Calculated properties

- Ba4OF6 (P42/nmc): DFT-HSE06 total spin moment 0.00 μB per formula unit
- CuSiF6 (copper(II) hexafluorosilicate) (P-1): PBE0-1/3 total magnetic moment 1.00 μB per formula unit
- SnYb2F6 (R-3m): DFT-r2SCAN total spin moment 0.00 μB/formula unit
- MnCo3Se8 (R-3): DFT-r2SCAN magnetic moment 8.00 μB per formula unit
- O3-potassium chromium disulfide: WC total magnetic moment 3.0 μB per formula unit
- SnMn2Se4 (Cmmm): optB86b-vdW+SOC total magnetic moment 0.00 μB per formula unit
- Cr2MoCu12 (I4/m): DFT (LDA) (remark: another spin order may be lower) magnetic moment 7.09 μB/formula unit
- SrLaAsTe (P4/nmm): r2SCAN+rVV10 magnetic moment 0.00 μB/formula unit
- Ti4Sc3N8 (C2/m): DFT-r2SCAN net moment per formula unit 0.00 μB
- MnCdS2 (R-3m): DFT-PBE net magnetic moment 0.00 μB/formula unit
- In2Mn (P4/mmm): DFT (LDA) (remark: other calculations of this phase find no net moment) net magnetic moment 2.55 μB/formula unit
- BiCo2Hf (P3): r2SCAN+rVV10 (remark: the magnetic order is undecided) total magnetic moment 1.81 μB per formula unit